Computed values

At the r²SCAN level, SrAu10Al2 [Fmmm] shows a bulk modulus of 103 GPa.
At the r²SCAN level, Sn2Rh3Y [P6/mmm] shows a reflectance (450 nm) of 52 %, a reflectance (550 nm) of 45 %, a reflectance (633 nm) of 62 % and a reflectance (650 nm) of 66 %.